{"compound": "magnesium manganese tungsten oxide (Mg2MnWO6)", "space_group": "R3, No. 146", "method": "Boltzmann equation in r²SCAN+U", "relative contribution of phonon coherences to the lattice thermal conductivity at 300 K (BTE, r2SCAN+U) [%]": 5.21, "r2SCAN+U average phonon linewidth-to-frequency ratio at 300 K [%]": 2.0}